r2SCAN meta-GGA predicts that Ca2LaYS4 (P2/m) has a stiffness coefficient c44 of 61.7 GPa, a stiffness coefficient c55 of 61.1 GPa, a stiffness coefficient c66 of 48.4 GPa, a stiffness coefficient c15 of -20.3 GPa, a stiffness coefficient c25 of 20.9 GPa and a stiffness coefficient c35 of 0.3 GPa.

PET-MAD-S 1.6 (machine-learned potential) predicts that CuAgHgSnS4 (I-4) (+2.25% biaxial strain in the (001) plane, other dimensions held) has a strain energy per atom of 9.076 meV per atom and an average in-plane stress (tensile positive) of 2.690 GPa.

HSE06 hybrid DFT gives Cs2CdCrCl6 (I4/mmm) a calculated direct gap E_g^dir of 2.52 eV.

HSE06 hybrid DFT predicts that Rb3Cu2Cl7 (Ccce) has a size of the largest magnetic moment inside any copper atomic sphere of 0.64 μB.

r2SCAN+rVV10 shifted to the HSE06 gap gives InAl3Te4 (P63mc) a real part of the refractive index at 589 nm with the electric field perpendicular to c of 3.16 and a RI at 589 nm (along c) of 3.10.

r2SCAN meta-GGA gives CaBi(BO3)2 (R-3) an average phonon frequency of 475 1/cm, a Debye temperature from the mean lattice vibrational frequency of 911 K, a width of the largest phonon bandgap of 275 1/cm, a zero-point energy (ZPE) of 88.3 meV per atom and a specific heat at constant volume at 298 K of 0.458 kJ/(kg K).

HSE06 hybrid DFT predicts that Fe5Sb2 (Ibam) has a calculated band gap E_g of 0.00 eV.

DFT (PBEsol) predicts that LaMg2Zn2 (C2/m) has an average distance from the La site to its 6 nearest neighbors of 3.218 Å.

r2SCAN meta-GGA predicts that Cu3Zn3(AsO4)4 (P21/c) has a heat of formation of -1.29 eV atom⁻¹.

r2SCAN meta-GGA gives Y3PdAu2In3 (P-62m) an unscreened free-electron (Drude) plasma energy of 3.78 eV, a minimum principal-axis bare plasma energy ħω_p,min of 2.62 eV, a lowest plasmon energy of 11.05 eV, a solar absorptance of an opaque sample of 45 %, a T_vis of a 10 nm film of 24 % and a width of the hyperbolic region of 0.18 eV.

r2SCAN meta-GGA gives AuInZrS3 (Cmcm) an energy above the convex hull of 105 meV per atom, a cohesive energy per atom of 4.43 eV atom⁻¹, a density of 6.05 g/cm^3 and a formation energy per atom including spin-orbit coupling of -1.032 eV atom⁻¹.

r2SCAN meta-GGA predicts that anglesite (plumbous sulfate) (Pnma) has a volume per atom of 13.3 Å^3/atom.

r2SCAN+U predicts that Tl2CdMnF6 (Fm-3m) has a magnitude of m_s(Mn) with SOC of 4.24 μB.

r2SCAN meta-GGA gives CsZn4Sb3O12 (R3) an EFG tensor eigenvalue V_zz for Cs of 4.61 ×10²¹ V/m², a Cs quadrupolar asymmetry parameter η_Q of 0.00, an absolute value of eQV_zz/h at the cesium nucleus of 0.383 MHz, a highest nuclear quadrupole resonance frequency of cesium of 0.082 MHz, an EFG tensor eigenvalue V_zz for Sb of -4.90 ×10²¹ V/m² and a Sb quadrupolar asymmetry parameter η_Q of 0.83.

r2SCAN + spin-orbit coupling predicts that PdAu2F6 (P-1) (remark: The undoped crystal's own electrons and holes change the coefficient by 10 μV/K or more up to 10²⁰ per cm³ at 600 K and up to 10²¹ at 900 K, and the second set's often at heavier doping and lower temperature too. Those values, of which some even have their sign reversed, hang on the gap, and on giving electrons and holes the same relaxation time. r2SCAN usually makes a gap too narrow. HSE06 gives these bands a gap of 1.90 eV; The holes are so heavy that they may hop rather than move in bands, which the calculation assumes) has an undoped Seebeck coefficient along the best-conducting direction at room temperature of -822 uV/K, an undoped Seebeck coefficient along the best-conducting direction at 600 K of -496 uV/K, an undoped Seebeck coefficient along the best-conducting direction at 900 K of -366 uV/K, a Seebeck coefficient α without doping (second most conductive axis, T = 300 K) of -140 uV/K, a Seebeck coefficient α without doping (second most conductive axis, T = 600 K) of -258 uV/K and a Seebeck coefficient α without doping (second most conductive axis, T = 900 K) of -256 uV/K.

r2SCAN meta-GGA predicts that KPrPdO3 (C2/m) has a Frohlich constant for electrons of 2.31, an electron-polaron binding energy E_b of 111 meV, an electron polaron mass of 1.3 m₀ and an average ħω_LO of 46 meV.

r2SCAN meta-GGA predicts that the Tl3PaF8(110) surface (Pm-3m) has a γ_surf of 0.16 J/m^2.

r2SCAN+rVV10 predicts that TaP2Se6 (R3) has a stiffness coefficient c15 of 3.3 GPa.

r2SCAN+D3(BJ) gives a free-standing 2D crystal of Nb2RhS6 (C2/m) (1 layer) a density of states within about 0.2 eV of the Fermi energy of 0.229 states/eV per atom.

DD-r2SCANH with spin-orbit coupling predicts that Zr2SeS5 (Pm) has an E_g^dir − E_g (DD-r2SCANH) of 0.05 eV.

DD-RSH-CAM gives an O monovacancy in Ba2InGaO5 (Imma) (site 8g at 0.25 0.01 0.25) (remark: further charges may be stable) a (+2/+1) thermodynamic transition level above the valence band edge of 2.78 eV, a (+2/+1) thermodynamic transition level below the conduction band edge of 1.34 eV, a (+1/0) thermodynamic transition level above the valence band edge of 3.08 eV and a (+1/0) thermodynamic transition level below the conduction band edge of 1.05 eV.

PET-OMat-S (machine-learned potential) predicts that VWRhPt (Pmmm) (+3% shear strain between [100] and [001]) has a strain energy per atom of 6.541 meV per atom and a τ of 4.818 GPa.

HLE16 predicts that Ge3SiC4 (P-6m2) has an electron band mass of 0.54 m₀.

r2SCAN meta-GGA predicts that Pd5Au2Cu (I4/mmm) has a density of states within about 0.4 eV of the Fermi energy of 0.959 states/eV per atom.

r2SCAN meta-GGA predicts that Pd9InSn2 (P4/mmm) has a N(E_F) including spin-orbit coupling of 0.56 per eV per atom.

r2SCAN+rVV10 predicts that Hf2TiO3 (P-62m) has a volume per atom of 11.8 Å^3/atom.

DFT (PBEsol) predicts that the (0001) surface of Au2Sb (P63/mmc) (12.8 Å film) has a density of states within about 0.2 eV of the Fermi energy of 0.419 states/eV per atom.

r2SCAN+rVV10 gives Y2Te3 (R-3m) a basal-plane hole effective mass of 1.5 m₀ and a c-axis hole mass m_h,c of 0.29 m₀.

DFT (PBEsol) predicts that Sc3NiZn2 (P4/mmm) has a heat of formation of -0.42 eV atom⁻¹.

r2SCAN meta-GGA predicts that Sc2ZrCoCu2Al3 (Amm2) has a magnetic moment of 0.11 μ_B/atom.

r2SCAN+rVV10 with HSE06 band edges predicts that P4mm PbTiO3(100) on R-3m SrCN2(01-12) has an E_v(PbTiO3) - E_v(SrCN2) of -0.106 eV and an E_c(PbTiO3) - E_c(SrCN2) of -1.66 eV.

SevenNet-l3i5 (machine-learned potential) gives InGaAs2 (P-4m2) (on the lattice of InGaSb2) a G_Hill of 20.61 GPa, a Hill Young's modulus E_H of 44.86 GPa, a C11 of 48.17 GPa, a C12 of 0.76 GPa, a C13 of 5.77 GPa and a C33 of 42.43 GPa.